First-principles data

We ran r²SCAN+rVV10 on Y2FeS5 in P21 and found that its unit-cell volume (Z = 10) is 1508 Å³.

When Sr2SnNbO6 in P4/mmm is calculated with r²SCAN, the volume of the unit cell (Z = 1) is 133.7 Å³.

When Y2Si3Ge3 in C2/m is calculated with PET-OMat-S (machine-learned potential), the cell volume V is 640.8 Å³ and the number of formula units Z is 4.

We ran r²SCAN+rVV10 on Na3LiAt4 in Cmmm and found that its cell volume is 546.4 Å³ and its number of formula units Z is 2.